Compound  Space group  Theory  Remark  Result
BeSnN2  Pna21  DFT-r2SCAN  signs depend on the cell's orientation  piezoelectric coefficient d15 3.1 pC/N; piezoelectric coefficient d24 1.9 pC/N; piezoelectric coefficient d31 1.3 pC/N; piezoelectric coefficient d32 2.1 pC/N; piezoelectric coefficient d33 -3.6 pC/N
ZnIn2GeO6  R3  DFT-r2SCAN  signs depend on the cell's orientation  piezoelectric coefficient d11 -2.7 pC/N; piezoelectric coefficient d14 5.6 pC/N; piezoelectric coefficient d15 -12.9 pC/N; piezoelectric coefficient d22 -2.4 pC/N; piezoelectric coefficient d31 -1.8 pC/N; piezoelectric coefficient d33 -12.4 pC/N
ScCrV2O6  P1  r2SCAN+U and HSE06  signs depend on the cell's orientation  piezoelectric coefficient d11 -2.8 pC/N; piezoelectric coefficient d12 2.6 pC/N; piezoelectric coefficient d13 0.4 pC/N; piezoelectric coefficient d14 3.9 pC/N; piezoelectric coefficient d15 4.4 pC/N; piezoelectric coefficient d16 2.6 pC/N
ZnIn2TeS3  P1  r2SCAN+rVV10 and r2SCAN  signs depend on the cell's orientation  piezoelectric coefficient d11 -2.8 pC/N; piezoelectric coefficient d12 1.2 pC/N; piezoelectric coefficient d13 0.9 pC/N; piezoelectric coefficient d14 6.3 pC/N; piezoelectric coefficient d15 -0.9 pC/N; piezoelectric coefficient d16 -0.5 pC/N
V3W(PO4)6  P1  r2SCAN+U and HSE06  signs depend on the cell's orientation  piezoelectric coefficient d31 -0.2 pC/N; piezoelectric coefficient d32 -0.5 pC/N; piezoelectric coefficient d33 0.6 pC/N; piezoelectric coefficient d34 -2.0 pC/N; piezoelectric coefficient d35 -0.7 pC/N; piezoelectric coefficient d36 1.1 pC/N
Mg2TaVO6  R3  r2SCAN+U and HSE06  signs depend on the cell's orientation  piezoelectric coefficient d11 2.1 pC/N; piezoelectric coefficient d14 1.9 pC/N; piezoelectric coefficient d15 -5.7 pC/N; piezoelectric coefficient d22 -0.2 pC/N; piezoelectric coefficient d31 -1.5 pC/N; piezoelectric coefficient d33 3.4 pC/N
Ca3LaP3  P213  DFT-r2SCAN  signs depend on the cell's orientation  piezoelectric coefficient d14 10.5 pC/N
Bi4FeAl7O18  P2  r2SCAN+U and HSE06  signs depend on the cell's orientation  piezoelectric coefficient d14 0.2 pC/N; piezoelectric coefficient d16 0.7 pC/N; piezoelectric coefficient d21 0.2 pC/N; piezoelectric coefficient d22 0.1 pC/N; piezoelectric coefficient d23 0.1 pC/N; piezoelectric coefficient d25 0.3 pC/N
Zn2Ga2O5  R3m  DFT-r2SCAN  signs depend on the cell's orientation  piezoelectric coefficient d15 0.1 pC/N; piezoelectric coefficient d22 2.3 pC/N; piezoelectric coefficient d31 -0.1 pC/N; piezoelectric coefficient d33 0.2 pC/N
SeS2  P1  r2SCAN+rVV10 and r2SCAN  signs depend on the cell's orientation  piezoelectric coefficient d11 -1.4 pC/N; piezoelectric coefficient d12 5.0 pC/N; piezoelectric coefficient d13 -0.6 pC/N; piezoelectric coefficient d14 -3.3 pC/N; piezoelectric coefficient d15 -0.4 pC/N; piezoelectric coefficient d16 4.4 pC/N
La3MnAlS7  P63  r2SCAN and HSE06  signs depend on the cell's orientation  piezoelectric coefficient d14 -1.4 pC/N; piezoelectric coefficient d15 2.5 pC/N; piezoelectric coefficient d31 16.7 pC/N; piezoelectric coefficient d33 -49.0 pC/N
ScIn3S6  R3  DFT-r2SCAN  signs depend on the cell's orientation  piezoelectric coefficient d11 -1.6 pC/N; piezoelectric coefficient d14 4.1 pC/N; piezoelectric coefficient d15 1.6 pC/N; piezoelectric coefficient d22 0.6 pC/N; piezoelectric coefficient d31 1.1 pC/N; piezoelectric coefficient d33 -1.4 pC/N